First-principles data

## thortveitite-type Cd2As2O7 in C2/m, No. 12
revPBE+D3(BJ) results
conventional cell volume: 312.1 Å³
number of formula units Z: 2

## Ga2Co15Y2 in R-3m, No. 166
DFT-r2SCAN results
conventional cell volume (hexagonal axes, 57 atoms): 734.2 Å³

## Sn4SrSe8 in R-3m, No. 166
r²SCAN+rVV10 results
conventional cell volume (hexagonal axes, Z = 3): 1188 Å³
volume per atom: 30.46 Å³

## orthorhombic CrAs
DFT-r2SCAN results
conventional cell volume (Z = 4): 133.7 Å³
volume per atom: 16.71 Å³